Crystal  Space group  Method  Result
RbGa3I4  Cmmm  r2SCAN+rVV10  energy above hull 158 meV/atom; cohesive energy 2.57 eV/atom; density 4.37 g/cm³; formation energy with spin-orbit coupling -0.587 eV/atom
Ag2 Cr2 Mn1 Se6  No. 12  r2SCAN meta-GGA  energy above hull 31 meV/atom; cohesive energy 3.41 eV/atom; density 5.95 g/cm³
AsSeI  P21/c  r2SCAN+rVV10  energy above hull 0.0 meV/atom; cohesive energy 2.59 eV/atom; density 5.18 g/cm³; formation energy with spin-orbit coupling -0.181 eV/atom
Cu1 K4 O2 Rb1 Se1  No. 123  r2SCAN+rVV10  energy above hull 0.0 meV/atom; cohesive energy 3.14 eV/atom; density 2.81 g/cm³
Ba2CdUO6  C2/m  r2SCAN meta-GGA  energy above hull 0.0 meV/atom; cohesive energy 5.74 eV/atom; density 7.44 g/cm³; formation energy with spin-orbit coupling -2.999 eV/atom
C₁₁H₁₈CdO₁₀  No. 2  r2SCAN+rVV10  energy above hull 139 meV/atom; cohesive energy 4.57 eV/atom; density 1.97 g/cm³
F4 Mo1  No. 136  r2SCAN+U+rVV10  energy above hull 32 meV/atom; density 4.31 g/cm³
Ag1 Bi2 S6 Sb1  No. 146  r2SCAN+rVV10  energy above hull 69 meV/atom; cohesive energy 3.22 eV/atom; density 5.77 g/cm³; formation energy with spin-orbit coupling -0.196 eV/atom